First-principles data

DFT-r2SCAN run on La-Co-Al compound La₃CoAl (C2/m) finished: real relative permittivity (n² − k²) at 633 nm = -1.5, imaginary permittivity ε″ at 633 nm = 23
DFT-HSE06 run on yttrium silver phosphide YAgP (P6̄m2) finished: K_0 = 97 GPa